| compound | space group | method | remark | magnetic moment per formula unit [μB] |
|---|---|---|---|---|
| PdNiPt$_8$ | P4/m | HSE06 hybrid DFT | another spin order may be lower | 5.54 |
| Al$_3$CrV$_{12}$ | Pmmm | r2SCAN meta-GGA | - | 4.15 |
| Cd$_3$MgCl$_8$ | P$\bar{3}$m1 | r²SCAN+rVV10 | - | 0.00 |
| CrInK$_2$F$_6$ | Pmmn | r²SCAN+U | - | 3.0 |
| copper(II) chloride | C2/c | r2SCAN meta-GGA | the magnetic order is undecided | 0.00 |
| rocksalt manganese sulfide | - | MS-PBEl | other calculations of this phase find no net moment | 4.98 |
| CuAu-ordered GaInSb$_2$ | - | r2SCAN meta-GGA | - | 0.00 |
| sodium copper trifluoride | Pnma | DFT-LDA | - | 0.00 |
| Re$_3$TiS$_6$Te$_2$ | P3m1 | r²SCAN+D3(BJ)+SOC | - | 0.49 |
| SnCoMn$_2$ | F$\bar{4}$3m | r²SCAN+rVV10 | other calculations of this phase find no net moment | 8.97 |
| strontium tantalum oxynitride | P4/mmm | r²SCAN+rVV10 | - | 0.00 |
| Al$_3$Pt$_2$V | P$\bar{3}$m1 | r2SCAN meta-GGA | the magnetic order is undecided | 0.15 |
| NdIrIn2 | Cmcm | r2SCAN meta-GGA | 4f moments left out | 0.00 |
| WSc$_2$N$_4$ | Imma | r2SCAN meta-GGA | - | 0.00 |
| Ga$_9$Co$_{10}$Mn | I4/m | r2SCAN meta-GGA | the magnetic order is undecided | 6.54 |
| Bi$_3$NaGe$_2$As$_6$O$_{24}$ | P$\bar{3}$ | HSE06 hybrid DFT | - | 0.00 |